| Compound | Space group | Case | Theory | Valence band maximum below the vacuum level [eV] |
|---|---|---|---|---|
| cubic Y2O3 | - | (110) surface, YO2 termination above O, 2 Y, O, YO2 and YO3, from the bulk band edges | r2SCAN meta-GGA | 5.30 |
| Al3PAs2 | Imm2, no. 44 | (010) surface, 17.9 Å thick layer | DFT-LDA | 5.60 |
| CaMgSbI | - | 2D sheet, bilayer, parallel stacking, I over Sb | rVV10 | 5.26 |
| Ra2TeF2 | I4/mmm, no. 139 | (101) surface, 8.5 Å thick layer | r2SCAN meta-GGA | 2.58 |